Simulation summary

Cd3PuO6 [R-3] | r²SCAN | total spin magnetization with SOC: 1.90 μB per formula unit
K₂Mg₃AcF₁₂ [R3̄m, #166] | r²SCAN | total spin magnetization with SOC: 1.00 μB per formula unit
Ba₄SrPt [Cmcm, #63] | r²SCAN | total spin magnetization with SOC: 0.31 μB per formula unit
Zr₆GeTe₂ [P6̄2m, #189] | r²SCAN | total spin magnetization with SOC: 0.89 μB per formula unit
La₅Mg₄Sn [P4/mmm, #123] | r²SCAN | total spin magnetization with SOC: 0.18 μB per formula unit
FrHgF₅ [Imma, #74] | r²SCAN | total spin magnetization with SOC: 0.07 μB per formula unit
Ba₇In₂SbN₂ [Cmmm, #65] | r2SCAN+rVV10 | total spin magnetization with SOC: 0.80 μB per formula unit
Sc7Ni2Te2 [Imm2] | r²SCAN | total spin magnetization with SOC: 0.79 μB per formula unit